- Pd3Mo (R-3m), applied [1-100]–[11-20] shear of +6.75%: SevenNet-l3i5 (machine-learned potential) softest optical mode frequency at q = 0 (negative if unstable) 52.20 1/cm
- ilmenite-type zinc metasilicate (R-3), under 2.5 GPa: GGA-PBEsol softest optical mode frequency at q = 0 (negative if unstable) 146.4 1/cm, direction-averaged optical dielectric constant 3.832, direction-averaged n(0) 1.958, Δn (n_e − n_o) 0.026; vs observed: ZnSiO3 (amorphous) at ambient pressure: refractive index 1.65 (at 589 nm)
- La4SiGe3 (Cm): GGA-PBEsol softest optical mode frequency at q = 0 (negative if unstable) 75.72 1/cm
- Ru3Ti (P63/mmc): r²SCAN softest optical mode frequency at q = 0 (negative if unstable) 88.14 1/cm
- Al3BN2P2 (P-4m2): GGA-PBEsol softest optical mode frequency at q = 0 (negative if unstable) 155.7 1/cm, lattice thermal conductivity at 300 K, averaged over x, y and z 87.75 W m-1 K-1, lattice contribution to the thermal conductivity normal to the c axis at 300 K 101.5 W m-1 K-1, c-axis κ_lat at 300 K 60.34 W m-1 K-1, lattice thermal conductivity (κ_xx + κ_yy + κ_zz)/3 at 300 K with one isotope per element 88.59 W m-1 K-1
- Al3Os4Si (P4/mmm): PET-OMat-S (machine-learned potential) softest optical mode frequency at q = 0 (negative if unstable) 67.56 1/cm
- Ag2Al3 (P-3m1): HSE06 softest optical mode frequency at q = 0 (negative if unstable) 67.41 1/cm
- NaFeS3 (R-3): r²SCAN softest optical mode frequency at q = 0 (negative if unstable) 77.24 1/cm
- Cd5Se4Te (R-3m): PET-MAD-S 1.6 (machine-learned potential) softest optical mode frequency at q = 0 (negative if unstable) 36.83 1/cm
- KMg4Bi3 (P4/mmm): AM05 softest optical mode frequency at q = 0 (negative if unstable) 42.05 1/cm
- MgSnAs2 (Pna21), on the lattice of MgGeAs2: PET-MAD-S 1.6 (machine-learned potential) softest optical mode frequency at q = 0 (negative if unstable) 32.33 1/cm
- Rh3CuIn4 (P4/mmm): r²SCAN softest optical mode frequency at q = 0 (negative if unstable) 59.19 1/cm